{"compound": "radium tin sulfide RaSnS2", "space_group": "No. 12", "method": "r2SCAN+rVV10", "total magnetic moment per atom [μ_B/atom]": 0.00}
{"compound": "Bi2SeI", "space_group": "No. 166", "method": "rev-vdW-DF2", "total magnetic moment per atom [μ_B/atom]": 0.00}
{"compound": "yttrium nitride YN", "space_group": "No. 63", "method": "GGA-PBE", "total magnetic moment per atom [μ_B/atom]": 0.00}
{"compound": "potassium lithium telluride KLiTe", "space_group": "No. 216", "method": "r2SCAN+rVV10", "total magnetic moment per atom [μ_B/atom]": 0.00}
{"compound": "Li2NiCoO4", "space_group": "P-1", "method": "r2SCAN+U", "total magnetic moment per atom [μ_B/atom]": 0.00}
{"compound": "Ca3AlSb3", "space_group": "Pnma", "method": "r2SCAN+rVV10", "total magnetic moment per atom [μ_B/atom]": 0.00}
{"compound": "RbGeI3", "space_group": "No. 19", "method": "r2SCAN+rVV10", "total magnetic moment per atom [μ_B/atom]": 0.00}
{"compound": "strontium uranium oxide SrUO4", "space_group": "No. 65", "method": "r2SCAN meta-GGA", "total magnetic moment per atom [μ_B/atom]": 0.00}
{"compound": "Cs2NaSbF6", "space_group": "Fm-3m", "method": "r2SCAN meta-GGA", "total magnetic moment per atom [μ_B/atom]": 0.00}
{"compound": "RbC2O4F", "space_group": "P4/mbm", "method": "r2SCAN meta-GGA", "total magnetic moment per atom [μ_B/atom]": 0.00}
{"compound": "FeClF", "space_group": "No. 59", "method": "r2SCAN+rVV10", "total magnetic moment per atom [μ_B/atom]": 0.00}
{"compound": "thorium nickel phosphide Th2Ni3P4", "space_group": "No. 115", "method": "r2SCAN meta-GGA", "total magnetic moment per atom [μ_B/atom]": 0.00}
{"compound": "Ir5Mg2B2As", "space_group": "No. 127", "method": "r2SCAN meta-GGA", "total magnetic moment per atom [μ_B/atom]": 0.00}
{"compound": "rubidium molybdenum sulfide RbMo3S3", "space_group": "No. 176", "method": "r2SCAN meta-GGA", "total magnetic moment per atom [μ_B/atom]": 0.00}
{"compound": "RbF", "space_group": "F-43m", "method": "r2SCAN meta-GGA", "total magnetic moment per atom [μ_B/atom]": 0.00}
{"compound": "SrY2O4", "space_group": "Pnma", "method": "r2SCAN meta-GGA", "total magnetic moment per atom [μ_B/atom]": 0.00}